r²SCAN+U+rVV10 predicts that Mg2MnSnO6 [#12] has a calculated Eg of 1.71 eV.

hybrid DFT (HSE06) predicts that Tl2PbI4 [C2/m] has a calculated Eg of 2.32 eV.

r²SCAN+SOC predicts that blue gold (AuIn2) (-1.6% [111] uniaxial strain) has a calculated Eg of 0.00 eV. Experimentally, unstrained AuIn2 (Fm-3m) has a band gap of 0 eV (a metal, no gap).

hybrid DFT (HSE06) gives a two-dimensional crystal of MgGe2I6 [#12] (2-layer) a calculated Eg of 2.97 eV.